Simulation summary

## orthorhombic Zr3Ti13 (Amm2)
r2SCAN results
E_hull: 56 meV/atom
cohesive energy of the solid: 4.82 eV/atom
DOS(E_F): 0.91 per eV per atom
band value of the electronic specific heat coefficient: 34.4 mJ/(mol K²)
mass per unit volume: 5.03 g/cm³

## cubic Zr4Ru7Ge6 (Im-3m)
r2SCAN results
E_hull: 0.0 meV/atom
cohesive energy of the solid: 5.98 eV/atom
DOS(E_F): 0.24 per eV per atom
band value of the electronic specific heat coefficient: 9.7 mJ/(mol K²)
mass per unit volume: 9.30 g/cm³